PBEsol+DMFT predicts that hexagonal TaRu5 (No. 189) has a coefficient of the T-linear term in the electronic heat capacity of 18.414 mJ/(mol K²).

PBEsol+DMFT gives orthorhombic CrMoAs2 (No. 26) a coefficient of the T-linear term in the electronic heat capacity of 13.376 mJ/(mol K²).

PBEsol+DMFT predicts that monoclinic Ti2Co3Ir2Pt (No. 12) has a coefficient of the T-linear term in the electronic heat capacity of 26.760 mJ/(mol K²).

PBEsol+DMFT predicts that tetragonal Sc3Rh2Pt (No. 123) (ε_biax = -1% in the (001) plane) has a coefficient of the T-linear term in the electronic heat capacity of 6.924 mJ/(mol K²).

PBEsol+DMFT predicts that orthorhombic FeMn (No. 51) has a coefficient of the T-linear term in the electronic heat capacity of 8.314 mJ/(mol K²).

PBEsol+DMFT gives monoclinic Co3PdNi4 (No. 12) (at 5 gigapascals) a coefficient of the T-linear term in the electronic heat capacity of 166.40 mJ/(mol K²).

PBEsol+DMFT gives C16 NiZr2 a coefficient of the T-linear term in the electronic heat capacity of 7.932 mJ/(mol K²). Experiment gives it a Sommerfeld coefficient of 14.55 mJ/(mol K²) (CuAl2 type).

PBEsol+DMFT predicts that trigonal WHfNbO6 (No. 149) has a coefficient of the T-linear term in the electronic heat capacity of 30.834 mJ/(mol K²).

PBEsol+DMFT gives Ti4As4Te3Se (C2) a coefficient of the T-linear term in the electronic heat capacity of 3.29 mJ/(mol K²).

PBEsol+DMFT gives tetragonal PtRh (No. 123) a coefficient of the T-linear term in the electronic heat capacity of 9.726 mJ/(mol K²).

PBEsol+DMFT predicts that monoclinic Ti2NbMoC3 (No. 8) has a coefficient of the T-linear term in the electronic heat capacity of 7.518 mJ/(mol K²).

PBEsol+DMFT gives SrNb2Si2C (P4/mmm) a coefficient of the T-linear term in the electronic heat capacity of 7.254 mJ/(mol K²).

PBEsol+DMFT predicts that tetragonal V5Te4 (No. 87) (at 3 gigapascals) has a coefficient of the T-linear term in the electronic heat capacity of 67.347 mJ/(mol K²).

PBEsol+DMFT predicts that tetragonal VSn4 (No. 121) has a coefficient of the T-linear term in the electronic heat capacity of 15.605 mJ/(mol K²).

PBEsol+DMFT predicts that a slab model of the (11-20) surface of BaLaPd2Ga2 (ca. 9 Å thick) has a coefficient of the T-linear term in the electronic heat capacity of 8.874 mJ/(mol K²).

PBEsol+DMFT gives monoclinic TiAu4Ag (No. 12) a coefficient of the T-linear term in the electronic heat capacity of 10.380 mJ/(mol K²).